Calculations on LaScP2O2N4 in C2/c with r²SCAN yield a Debye mean of the sound speeds of 4.99 km/s, a highest sound speed in any direction of 9.26 km/s, a lowest sound speed in any direction of 3.83 km/s, an acoustic impedance of a polycrystal of 37.0 MRayl and a least lattice thermal conductivity at 300 K by Cahill's model of 1.38 W/(m K).